Calculated properties

With HSE06 hybrid DFT, we obtain for Ca2NaNTe (space group C2/m, #12) a cell volume V (Z = 2) of 222.7 Å³.
Calculations on B2 NiAl (space group Pm-3m) with DFT (PBE) yield a cell volume V of 24.20 Å³ and a number of atoms in the cell of 2.
Calculations on B1 GaP with PET-MAD-S 1.6 (machine-learned potential) yield a cell volume V of 133.5 Å³ and a number of formula units Z of 4.
Calculations on Mn3Cd2O8 (space group C2/m, #12) with r2SCAN+U yield a cell volume V of 293.3 Å³ and a number of atoms in the cell of 26.
Calculations on alpha-SrSiO3 (space group C2/c, #15) with r2SCAN meta-GGA yield a cell volume V (Z = 12) of 894.1 Å³ and a volume per atom of 14.90 Å³.
Calculations on TiVCN (space group R3m) with r2SCAN meta-GGA yield a cell volume V (hexagonal axes) of 111.5 Å³ and a number of formula units Z of 3.
With rVV10, we obtain for NbReSe4 (space group Pm) a cell volume V (Z = 1) of 129.8 Å³.
Calculations on NiFe2 (space group C2/m, #12) with MEAM (force field) yield a cell volume V of 69.98 Å³ and a number of formula units Z of 2.
With r2SCAN meta-GGA, we obtain for Ir2MoIn (space group P4/mmm, #123) a cell volume V of 63.01 Å³ and a number of formula units Z of 1.
Calculations on Ca2PaSi6 (space group P-3m1) with DFT (PBEsol) yield a cell volume V of 190.1 Å³ and a number of formula units Z of 1.
With PET-OMat-S (machine-learned potential), we obtain for Y4N3 (space group R-3m, #166) a cell volume V (hexagonal axes, Z = 3) of 364.4 Å³.
Calculations on Zn3CdS3Te (space group P3m1, #156) with r2SCAN meta-GGA yield a cell volume V (8 atoms) of 185.5 Å³.